First-principles data

| crystal | space group | theory | remark | K/G | compressional wave velocity [km s⁻¹] | transverse acoustic velocity [km s⁻¹] | average sound velocity [km s⁻¹] | T_D [K] | lower limit of lattice thermal conductivity [W/mK] |
|---|---|---|---|---|---|---|---|---|---|
| TaIr4Al5 | P4/mmm, No. 123 | DFT (r2SCAN) | metallic, and in good metals electrons carry most of the heat | 1.76 | 5.56 | 3.16 | 3.51 | 434 | 1.1 |